compound	symmetry	case	theory	remark	result
silicon carbide	P6<sub>3</sub>mc, no. 186	Sb hopping between interstitial positions, 4H, q=+3	HSE06 hybrid DFT	-	energy barrier for migration within the (0 0 1) plane 3.89 eV
yttrium oxide	-	Ar hopping between interstitial positions, bixbyite, q=0	RPA+ on HSE06's orbitals	this method missed its lab check	ΔE<sub>m</sub> for three-dimensional migration 1.88 eV
face-centered cubic gold	-	Au hopping between interstitial positions, path: the easiest	r²SCAN on a learned potential's paths	-	activation energy for migration 0.13 eV
LiTaO3	R3c	Sb migration by the interstitial mechanism, rhombohedral, charge +5	HSE06 hybrid DFT	-	energy barrier for migration within the (0 0 1) plane 4.15 eV
silicon	-	V<sub>Si</sub>-mediated B<sub>Si</sub> diffusion, diamond-cubic, q=-1, unpaired electrons: 2	HSE06 hybrid DFT	this method missed its lab check	ΔE<sub>m</sub> for three-dimensional migration 2.24 eV
indium phosphide	-	Co hopping between interstitial positions, zinc-blende, q=+1, unpaired electrons: 2	r2SCAN meta-GGA	The search reached its limit of time before it had tried every likely hop, so a lower path is likelier than usual	ΔE<sub>m</sub> for three-dimensional migration 0.51 eV
tungsten diselenide	P6<sub>3</sub>/mmc, no. 194	V<sub>Se</sub>-mediated Cl<sub>Se</sub> diffusion, bulk 2H, q=+1	r2SCAN meta-GGA	-	energy barrier for migration within the (0 0 1) plane 3.14 eV; energy of the highest saddle point for an impurity jump 2.72 eV; migration barrier ΔE<sub>m</sub> in all three dimensions (upper limit) 4.81 eV
zinc telluride	-	B hopping between interstitial positions, zinc-blende, q=-1	RPA+ on r²SCAN's orbitals	this method missed its lab check	ΔE<sub>m</sub> for three-dimensional migration 0.76 eV
gallium nitride	P6<sub>3</sub>mc, no. 186	Zn hopping between interstitial positions, wurtzite, q=+2	HSE06 hybrid DFT	-	energy barrier for migration within the (0 0 1) plane 1.14 eV
cadmium telluride	-	Ar hopping between interstitial positions, zinc-blende, q=0	RPA+ on r²SCAN's orbitals	this method missed its lab check	ΔE<sub>m</sub> for three-dimensional migration 0.87 eV
ZnO	-	Na migration by the vacancy mechanism, wurtzite, on Zn's site, paired with a vacancy of Zn, charge -3	RPA+ on HSE06's orbitals	The guest and the vacancy have formal charges of one sign, so they may repel, and be kept together only by the definition; this method missed its lab check	(0 0 1) in-plane migration barrier 1.26 eV
CaF2	Fm-3m	N migration by the interstitial mechanism, fluorite-type, charge +1, unpaired electrons: 2	r2SCAN meta-GGA	-	ΔE<sub>m</sub> for 3D migration 0.65 eV
BAs	F-43m	Sn migration by the vacancy mechanism, zinc-blende, on B's site, paired with a vacancy of B, charge -2	HSE06 hybrid DFT	The r2SCAN search in 216 sites also met a path whose top is at only about 3.6 eV	ΔE<sub>m</sub> for 3D migration 4.05 eV; energy of the highest saddle point for an impurity jump 1.49 eV
Al<sub>9</sub>Co<sub>2</sub>Eu	P6/mmm, no. 191	Al hopping between interstitial positions, path: the easiest	r²SCAN on a learned potential's paths	-	activation energy for migration 0.51 eV
molybdenum disulfide	-	Cl hopping between interstitial positions, bulk 2H, q=+1	HSE06 hybrid DFT	this method missed its lab check	(0 0 1) in-plane migration barrier 0.00 eV
gallium arsenide	F-43m, no. 216	V<sub>As</sub>-mediated P<sub>As</sub> diffusion, zinc-blende, q=-1	HSE06 hybrid DFT	-	ΔE<sub>m</sub> for 3D migration 2.39 eV; energy of the highest saddle point for an impurity jump 2.39 eV